Calculated properties

crystal, space group, functional, result
Fr2RbCmF6, Fm-3m, r²SCAN, per-atom electron population of the occupied Rb(4p) states 6.0; normalized first moment of the occupied Rb 4p projected density of states about the VBM -9.01 eV; Cm 6d PDOS per atom integrated over occupied states 1.0; occupied Cm 6d band center relative to the VBM -3.94 eV; Cm 5f PDOS per atom integrated over occupied states 7.1; occupied Cm 5f band center relative to the VBM -0.41 eV
C4H12Br4Se2Te, P21/c, r2SCAN+rVV10, formation energy from the elements -0.22 eV atom⁻¹